formula  symmetry  system  theory  remark  result
Mo3Cu  Pm-3n  -  PET-OMAD-S (machine-learned potential)  -  minimum optical phonon frequency ω_min at the Γ point (imaginary modes negative) 122.3 cm⁻¹
α-TiPd  -  -  r2SCAN  -  minimum optical phonon frequency ω_min at the Γ point (imaginary modes negative) 77.12 cm⁻¹
ScZr3  P4/mmm  on the lattice of YZr3  PET-OMat-S (machine-learned potential)  -  minimum optical phonon frequency ω_min at the Γ point (imaginary modes negative) 74.69 cm⁻¹
LaInSi2  P-3m1  -  HSE06  -  minimum optical phonon frequency ω_min at the Γ point (imaginary modes negative) 61.02 cm⁻¹
titanium monoselenide  P-6m2  -  HSE06  -  minimum optical phonon frequency ω_min at the Γ point (imaginary modes negative) 266.1 cm⁻¹
purple plague (AuAl2)  -  +2.4% biaxial strain in the (001) plane  PBEsol  -  minimum optical phonon frequency ω_min at the Γ point (imaginary modes negative) 214.1 cm⁻¹
InAlSb2  P3m1  -  r2SCAN  -  minimum optical phonon frequency ω_min at the Γ point (imaginary modes negative) 40.19 cm⁻¹; average lattice thermal conductivity at room temperature 16.73 W m-1 K-1; κ_lat ⊥ c at room temperature 18.39 W m-1 K-1; κ_L along the c axis at room temperature 13.41 W m-1 K-1; average κ_L at room temperature (isotopically pure) 16.93 W m-1 K-1
Cd5STe4  R3m  -  PET-OMat-S (machine-learned potential)  -  minimum optical phonon frequency ω_min at the Γ point (imaginary modes negative) 21.25 cm⁻¹
ScSbSeTe2  R3m  -  PET-OMat-S+D3(BJ) (machine-learned potential)  -  minimum optical phonon frequency ω_min at the Γ point (imaginary modes negative) 23.46 cm⁻¹
Ti3In  I4/mmm  +1% uniaxial strain along [001]  r2SCAN  -  minimum optical phonon frequency ω_min at the Γ point (imaginary modes negative) 131.6 cm⁻¹
CdPbP2  I-42d  -  LDA  -  minimum optical phonon frequency ω_min at the Γ point (imaginary modes negative) 51.19 cm⁻¹
Cs2SeI4  I4/mmm  -1.5% biaxial strain in the (001) plane  r2SCAN+D4  -  minimum optical phonon frequency ω_min at the Γ point (imaginary modes negative) 11.30 cm⁻¹; mean high-frequency relative permittivity 3.813; long-wavelength refractive index n_∞ averaged over polarisation directions 1.953
Zr3Pt6Fe2Co  C2/m  -  PET-OMat-S (machine-learned potential)  -  minimum optical phonon frequency ω_min at the Γ point (imaginary modes negative) 72.82 cm⁻¹
InGaPAs  P3m1  -0.8% biaxial strain in the (10-10) plane  r2SCAN  -  minimum optical phonon frequency ω_min at the Γ point (imaginary modes negative) 34.56 cm⁻¹
Ga2AlB3N2P4  Cm  +1.5% biaxial strain in the (001) plane, other dimensions held  PET-OMAD-S (machine-learned potential)  -  minimum optical phonon frequency ω_min at the Γ point (imaginary modes negative) 98.35 cm⁻¹
wolframite-type scandium tantalate  -  +0.75% biaxial strain in the (010) plane  SevenNet-0 (machine-learned potential)  -  minimum optical phonon frequency ω_min at the Γ point (imaginary modes negative) 96.95 cm⁻¹
manganese diboride  P6_3/mmc  -  PBEsol  -  minimum optical phonon frequency ω_min at the Γ point (imaginary modes negative) 147.4 cm⁻¹
CClN  Pmmn  -  r2SCAN+D3(BJ)  -  minimum optical phonon frequency ω_min at the Γ point (imaginary modes negative) 70.45 cm⁻¹
Nb2Co  I4/mcm  +3% biaxial strain in the (110) plane, other dimensions held  HSE06  -  minimum optical phonon frequency ω_min at the Γ point (imaginary modes negative) 101.8 cm⁻¹
La2OS2  P4/nmm  -  LDA  -  minimum optical phonon frequency ω_min at the Γ point (imaginary modes negative) -25.51 cm⁻¹
CuAl2-type Ta2Ni  I4/mcm  +3% biaxial strain in the (001) plane  HSE06  -  minimum optical phonon frequency ω_min at the Γ point (imaginary modes negative) 49.65 cm⁻¹
hcp ruthenium  P6_3/mmc  +2% uniaxial strain along [1-100]  r2SCAN  doubtful: the k-mesh, or the interpolation on it, may be too coarse  minimum optical phonon frequency ω_min at the Γ point (imaginary modes negative) 193.2 cm⁻¹
YAl3Si2O10  Pnn2  -  r2SCAN  -  minimum optical phonon frequency ω_min at the Γ point (imaginary modes negative) -190.4 cm⁻¹; mean high-frequency relative permittivity 2.768; long-wavelength refractive index n_∞ averaged over polarisation directions 1.664
zinc oxide  P6_3mc  +0.5% biaxial strain in the (11-20) plane  HSE06  -  minimum optical phonon frequency ω_min at the Γ point (imaginary modes negative) 32.26 cm⁻¹
FrCsAgScCl6  F-43m  -  r2SCAN  -  minimum optical phonon frequency ω_min at the Γ point (imaginary modes negative) 45.77 cm⁻¹; mean high-frequency relative permittivity 3.265; long-wavelength refractive index n_∞ averaged over polarisation directions 1.807; n_e − n_o 0.000
Ag2CuZn  C2/m  -  LDA  -  minimum optical phonon frequency ω_min at the Γ point (imaginary modes negative) 93.87 cm⁻¹
germanium carbide  P-6m2  -3% biaxial strain in the (0001) plane, other dimensions held  r2SCAN  -  minimum optical phonon frequency ω_min at the Γ point (imaginary modes negative) 101.7 cm⁻¹
HfSiO4  I41/amd  -2% biaxial strain in the (110) plane  r2SCAN  -  minimum optical phonon frequency ω_min at the Γ point (imaginary modes negative) 129.5 cm⁻¹
oxygen  Cmcm  -  vdW-DF3-opt1  -  minimum optical phonon frequency ω_min at the Γ point (imaginary modes negative) 107.8 cm⁻¹
Al2In2PAs3  C2/m  +2.4% biaxial strain in the (001) plane  PBEsol  -  minimum optical phonon frequency ω_min at the Γ point (imaginary modes negative) 52.97 cm⁻¹
Ti6C  P-31m  on the lattice of Ti6N  PBEsol  -  minimum optical phonon frequency ω_min at the Γ point (imaginary modes negative) 124.2 cm⁻¹
iodine monochloride  Cmcm  -  PBEsol+D3(BJ)  doubtful: it relaxed to a cell whose proportions differ from the given one's by over 8%  minimum optical phonon frequency ω_min at the Γ point (imaginary modes negative) 58.06 cm⁻¹